formula; symmetry; case; method; remark; result; measured
orthorhombic TlPbI3 (thallium lead iodide); Cmcm, orthorhombic; -; revPBE; -; enthalpy of formation -0.68 eV/atom; -
VO2; Pnma; -; r2SCAN+U and HSE06; -; εs 7.3; VO2 (monoclinic, P21/c): static permittivity = 30 (low-temperature insulating phase, approximate)
hexagonal BaBi; P63/mmc, hexagonal; -; r²SCAN; -; enthalpy of formation -1.09 eV/atom; -
R-niobium pentoxide; -; -; PBEsol; without LO-TO splitting; highest phonon wavenumber at q = 0 (without LO–TO splitting) 813 cm⁻¹; highest zone-centre phonon = 995 cm⁻¹ (N, 298 K)
orthorhombic LiSbS2; Pnma, orthorhombic; -; r2SCAN+D3(BJ); -; electron effective mass m* 0.42 m_e; -
tetragonal SrHg2F8; I-4, tetragonal; -; r²SCAN; -; enthalpy of formation -2.06 eV/atom; -
rhombohedral AgNbBr6; R-3, rhombohedral; -; r2SCAN+rVV10; -; "Ag 4d orbital occupancy per atom 9.9; DOS-weighted average of E − E_VBM over occupied Ag 4d states -2.38 eV; Nb 4d orbital occupancy per atom 3.6; Br 4p orbital occupancy per atom 5.3; DOS-weighted average of E − E_VBM over occupied Br 4p states -2.22 eV"; -
hexagonal CaIrB; P-6m2, hexagonal; -; N12; doubtful; c-axis unscreened plasma energy 2.779 eV; -
orthorhombic Ti2AlSi3; Amm2, orthorhombic; -; r²SCAN; -; "modulus of elasticity in shear 108 GPa; Young's modulus 256 GPa; Poisson's ratio 0.18; D_calc 3.94 g/cm^3; K 130 GPa; elastic anisotropy (universal index) 0.38"; -
Hf5NbMn6; Immm; -; r2SCAN with spin–orbit coupling; -; "magnetocrystalline anisotropy energy per unit volume 5.81 MJ/m³; magnetocrystalline anisotropy energy 1.3 meV per magnetic atom; magnetocrystalline anisotropy field μ₀H_A 18 T; magnetic hardness parameter 3.34; upper limit of the energy product 130 kJ/m³; magnetization due to electron spin 0.81 T"; -
Pm2Si2O7; P21/c; (103) surface; r²SCAN; -; surface energy γ 1.11 J/m^2; -
melilite-type Ca2CoSi2O7; -; -; r2SCAN+U, for one domain at 0 K; -; unsigned longitudinal piezoelectric modulus d in the c direction 0.0 pC/N; -
Ge2O3(SO4); Pmn21; -; r2SCAN+rVV10 and r2SCAN; -; "maximum e31,f 0.38 C/m²; max. energy harvesting FoM 2.6 GPa"; -
orthorhombic La2Ni4In3; Cmce, orthorhombic; -; r²SCAN; -; "optical absorption per unit volume of a small spherical particle in water between 400 and 700 nm 15 μm²/μm³; optical absorption per unit volume of a small spherical particle in water between 700 and 1350 nm 6.4 μm²/μm³"; -
rhombohedral MgIn2Se4 (magnesium indium selenide); R-3m, rhombohedral; -; r2SCAN with spin–orbit coupling; The undoped crystal's own electrons and holes change the coefficient by 10 μV/K or more up to 10¹⁹ per cm³ at 900 K, and the second set's often at heavier doping and lower temperature too. Those values, of which some even have their sign reversed, hang on the gap, and on giving electrons and holes the same relaxation time. r2SCAN usually makes a gap too narrow. HSE06 gives these bands a gap of 1.17 eV; "undoped electrical conductivity over relaxation time at 600 K 0.0033 ×10¹⁸ per Ω m s; undoped electrical conductivity over relaxation time at 900 K 0.071 ×10¹⁸ per Ω m s"; -
trigonal Ba21Al40; P31m, trigonal; -; r²SCAN; -; "ε″ (interband, 3 eV) 15; ε″ (interband, 5 eV) 4.1"; -